Simulation summary

SrMg2Ir2 (I4/mmm), wavelength: 633, thickness: 10; r²SCAN; least plasma energy over polarisations: 1.06 eV; ratio of the second-greatest to the greatest of the three principal plasma energies: 0.46; reflectance at 633 nm: 54 %; plasmonic quality −ε1/ε2 at 633 nm: 0.00; lightness L*: 79; redness a*: -1
LaPd2Si2 (I4/mmm), wavelength: 633, thickness: 10; GGA-PBEsol; least plasma energy over polarisations: 4.45 eV; reflectance at 633 nm: 48 %; plasmonic quality −ε1/ε2 at 633 nm: 0.04; lightness L*: 73; redness a*: 0.00; yellowness b*: 8
Mg2HgGa (#225), wavelength: 800, thickness: 10; GGA-PBEsol; least plasma energy over polarisations: 9.92 eV; reflectance at 800 nm: 96 %; plasmonic quality −ε1/ε2 at 800 nm: 7.63; lightness L*: 90; redness a*: 16; yellowness b*: 10
Pd7Be (#155), wavelength: 633, thickness: 10; r²SCAN; least plasma energy over polarisations: 2.37 eV; ratio of the second-greatest to the greatest of the three principal plasma energies: 1; reflectance at 633 nm: 64 %; plasmonic quality −ε1/ε2 at 633 nm: 0.37; lightness L*: 83; redness a*: 0.00
CaMg4B (#164), wavelength: 633, thickness: 10; GGA-PBEsol; least plasma energy over polarisations: 2.90 eV; ratio of the second-greatest to the greatest of the three principal plasma energies: 1; reflectance at 633 nm: 90 %; plasmonic quality −ε1/ε2 at 633 nm: 3.49; lightness L*: 95; redness a*: 1
MgAlSb (I4/mmm), wavelength: 532, thickness: 10; r²SCAN; least plasma energy over polarisations: 3.67 eV; energy of the lowest plasmon: 14.90 eV; width of the hyperbolic range of photon energy: 0.00 eV
PdAl2 (#225); r²SCAN; least plasma energy over polarisations: 8.53 eV; share of sunlight that a flat surface absorbs: 17 %; plasmonic quality −ε1/ε2 at 633 nm: 5.09; reflectance at 633 nm: 91 %; transmittance of daylight through a film 10 nm thick: 60 %; contrast of the reflectance between polarisations at 633 nm: 0 points
germanium phosphide (#225), wavelength: 800, thickness: 10; GGA-PBEsol; least plasma energy over polarisations: 10.19 eV; reflectance at 800 nm: 77 %; plasmonic quality −ε1/ε2 at 800 nm: 0.15; lightness L*: 91; redness a*: 4; yellowness b*: 1
OsO2F (#74); r2SCAN+rVV10; least plasma energy over polarisations: 0.48 eV; share of sunlight that a flat surface absorbs: 39 %; plasmonic quality −ε1/ε2 at 633 nm: 3.08; reflectance at 633 nm: 65 %; transmittance of daylight through a film 10 nm thick: 78 %; contrast of the reflectance between polarisations at 633 nm: 77 points
Sc4Pd3Pt (#229), wavelength: 633, thickness: 10; GGA-PBEsol; least plasma energy over polarisations: 6.27 eV; ratio of the second-greatest to the greatest of the three principal plasma energies: 1; reflectance at 633 nm: 57 %; plasmonic quality −ε1/ε2 at 633 nm: 0.84; lightness L*: 69; redness a*: 9
Pd2GaSb (#31), wavelength: 633, thickness: 10; r²SCAN; least plasma energy over polarisations: 4.60 eV; reflectance at 633 nm: 57 %; plasmonic quality −ε1/ε2 at 633 nm: 0.02; lightness L*: 80; redness a*: 0.00; yellowness b*: 3
Li2MgGa (F-43m); r²SCAN; least plasma energy over polarisations: 6.42 eV; share of sunlight that a flat surface absorbs: 32 %; plasmonic quality −ε1/ε2 at 250 nm: 1.72; reflectance at 250 nm: 69 %; transmittance of daylight through a film 10 nm thick: 39 %; contrast of the reflectance between polarisations at 250 nm: 0 points
HfNiBe (#187), wavelength: 1064, thickness: 10; r²SCAN; least plasma energy over polarisations: 5.14 eV; reflectance at 1064 nm: 80 %; plasmonic quality −ε1/ε2 at 1064 nm: 0.96; lightness L*: 77; redness a*: -2; yellowness b*: 6
Sn2As12P7 (#147), wavelength: 633, thickness: 10; r²SCAN; least plasma energy over polarisations: 2.13 eV; ratio of the second-greatest to the greatest of the three principal plasma energies: 1; reflectance at 633 nm: 42 %; plasmonic quality −ε1/ε2 at 633 nm: 0.00; lightness L*: 72; redness a*: -1
Hg2Cd (#139), wavelength: 633, thickness: 10; r²SCAN; least plasma energy over polarisations: 7.17 eV; reflectance at 633 nm: 79 %; plasmonic quality −ε1/ε2 at 633 nm: 1.61; lightness L*: 89; redness a*: 4; yellowness b*: 2
SrGa (#221), wavelength: 633, thickness: 10; r²SCAN; least plasma energy over polarisations: 5.79 eV; energy of the lowest plasmon: 5.36 eV; width of the clear window above the lowest plasmon: 0.00 eV; reflectance at 633 nm: 61 %; plasmonic quality −ε1/ε2 at 633 nm: 0.52; lightness L*: 81
TaSeS (#186), wavelength: 633, thickness: 200; r²SCAN; least plasma energy over polarisations: 0.26 eV; ratio of the second-greatest to the greatest of the three principal plasma energies: 1; reflectance at 633 nm: 24 %; plasmonic quality −ε1/ε2 at 633 nm: 0.00; lightness L*: 54; redness a*: 5
Na5Pt3B (#189); r²SCAN; least plasma energy over polarisations: 2.59 eV; share of sunlight that a flat surface absorbs: 46 %; plasmonic quality −ε1/ε2 at 633 nm: 0.11; reflectance at 633 nm: 55 %; transmittance of daylight through a film 10 nm thick: 35 %; contrast of the reflectance between polarisations at 633 nm: 12 points
cubic lutetium dihydride; r2SCAN+rVV10; least plasma energy over polarisations: 5.32 eV; share of sunlight that a flat surface absorbs: 43 %; plasmonic quality −ε1/ε2 at 633 nm: 0.00; reflectance at 633 nm: 1 %; share of daylight that a film 10 nm thick passes: 88 %
KMoO3 (Pm-3m), wavelength: 633, thickness: 10; GGA-PBEsol; least plasma energy over polarisations: 5.12 eV; ratio of the second-greatest to the greatest of the three principal plasma energies: 1; width of the clear window above the lowest plasmon: 1.01 eV; reflectance at 633 nm: 67 %; plasmonic quality −ε1/ε2 at 633 nm: 2.35; lightness L*: 40
BaPt2P2 (#139), wavelength: 633, thickness: 10; GGA-PBEsol; least plasma energy over polarisations: 3.80 eV; reflectance at 633 nm: 30 %; plasmonic quality −ε1/ε2 at 633 nm: 0.00; lightness L*: 62; redness a*: -2; yellowness b*: 2
Ag2IrCl6 (R-3); r²SCAN; least plasma energy over polarisations: 1.09 eV; share of sunlight that a flat surface absorbs: 84 %; plasmonic quality −ε1/ε2 at 633 nm: 0.00; reflectance at 633 nm: 11 %; transmittance of daylight through a film 10 nm thick: 91 %
CaPdSb (F-43m); r²SCAN; least plasma energy over polarisations: 4.68 eV; share of sunlight that a flat surface absorbs: 51 %; plasmonic quality −ε1/ε2 at 633 nm: 0.00; reflectance at 633 nm: 6 %; transmittance of daylight through a film 10 nm thick: 77 %; contrast of the reflectance between polarisations at 633 nm: 0 points
K3Re2P4 (#8); r2SCAN+rVV10; least plasma energy over polarisations: 0.12 eV; share of sunlight that a flat surface absorbs: 76 %; plasmonic quality −ε1/ε2 at 633 nm: 0.00; reflectance at 633 nm: 23 %